formula, space group, system, functional, remark, result
Sr3Ga3SbSi2O14, P321, Mg on Ga's site, DFT-HSE06, -, acceptor ionization energy (0/1−) 1.10 eV; (0/1−) acceptor level below the conduction band 4.41 eV
orthorhombic GaCdON, "Pca2₁, No. 29", In(Cd) defect, DFT-HSE06, -, (1+/0) donor level above the valence band 1.63 eV; donor ionization energy (1+/0) 0.02 eV
orthorhombic Y₂BaTe₄, "Pnma, No. 62", "Ba(Y) defect, Wyckoff position 4c at (0.06, 0.25, 0.39)", DD-RSH-CAM, -, acceptor ionization energy (0/1−) 0.03 eV; (0/1−) acceptor level below the conduction band 1.56 eV
Mg4P6N12S, I-43m, N vacancy, r2SCAN with HSE06 band edges, -, (1−/2−) double acceptor level above the valence band 6.24 eV; (1−/2−) double acceptor level below the conduction band 0.11 eV
LiSi2N3, Cmc21, interstitial H, DFT-HSE06, -, (1+/1−) transition level above the valence band 3.84 eV; (1+/1−) transition level below the conduction band 2.66 eV
triclinic MoNb₂O₈, "P1, No. 1", V(Mo) defect, DFT-HSE06, -, (2+/1+) double donor level above the valence band 0.10 eV; (2+/1+) double donor level below the conduction band 3.20 eV; (1−/2−) double acceptor level above the valence band 1.65 eV; (1−/2−) double acceptor level below the conduction band 1.65 eV; (2−/6−) transition level above the valence band 2.69 eV; (2−/6−) transition level below the conduction band 0.61 eV
trigonal Zn₂SrBaO₂Se₂, "P3m1, No. 156", "F(O) defect, crystallographic site 1c: x/a = 2/3, y/b = 1/3, z/c = 0.45", DFT-HSE06, further charges may be stable, (1+/0) donor level above the valence band 3.11 eV; donor ionization energy (1+/0) 0.03 eV
rhombohedral NiCa₄O₆, "R-3c, No. 167", "La(Ca) defect, Wyckoff 18e, x = 0.37, y = 0, z = 0.25", r2SCAN with HSE06 band edges, further charges may be stable, (1+/0) donor level above the valence band 2.11 eV; donor ionization energy (1+/0) 0.93 eV
tetragonal TiBaO₃, -, "Si(O) defect, at (0.5, 0.5, 0.04) on the 1b Wyckoff position", DD-RSH-CAM, "By its imaginary polar vibration the perfect crystal would distort at 0 K, and these numbers are for the undistorted form", (3+/2+) triple donor level above the valence band 3.21 eV; (3+/2+) triple donor level below the conduction band 1.13 eV; (2+/1+) double donor level above the valence band 3.39 eV; (2+/1+) double donor level below the conduction band 0.95 eV
orthorhombic InScTe₃, "Cmc2₁, No. 36", Te(In) defect, DFT-HSE06, -, (1+/0) donor level above the valence band 0.50 eV; donor ionization energy (1+/0) 0.66 eV; acceptor ionization energy (0/1−) 0.64 eV; (0/1−) acceptor level below the conduction band 0.52 eV
monoclinic Li₆HoB₃O₉, "P2₁/c, No. 14", "F(O) defect, Wyckoff 4e, x = 0.41, y = 0.55, z = 0.32", r2SCAN with HSE06 band edges, 4f levels left out, (1+/1−) transition level above the valence band 4.90 eV; (1+/1−) transition level below the conduction band 1.69 eV
CuAu-ordered InCuS₂, -, Inᵢ defect, r2SCAN with HSE06 band edges, further charges may be stable, (1+/0) donor level above the valence band 1.11 eV; donor ionization energy (1+/0) 0.01 eV
orthorhombic Ti₄BaO₉, "Pmmn, No. 59", "Al(Ti) defect, Wyckoff 4e, x = 0.25, y = 0.54, z = 0.69", r2SCAN with HSE06 band edges, further charges may be stable, (2+/1−) transition level above the valence band 1.25 eV; (2+/1−) transition level below the conduction band 3.18 eV
monoclinic Zn₂HgTe₃, "Cc, No. 9", Sm(Hg) defect, r2SCAN+rVV10 with HSE06 band edges, further charges may be stable; 4f levels left out, (1+/1−) transition level above the valence band 1.38 eV; (1+/1−) transition level below the conduction band 0.06 eV
rhombohedral BaAl₂O₇B₂, "R32, No. 155", "F(O) defect, at (0, 0, 0.5) on the 3b Wyckoff position", DFT-HSE06, -, (1+/1−) transition level above the valence band 5.48 eV; (1+/1−) transition level below the conduction band 0.90 eV
rhombohedral Mg₂P₂Se₆, "R-3, No. 148", V(Mg) defect, DFT-HSE06, further charges may be stable, (1+/0) donor level above the valence band 0.12 eV; donor ionization energy (1+/0) 2.88 eV; (0/2−) transition level above the valence band 0.94 eV; (0/2−) transition level below the conduction band 2.06 eV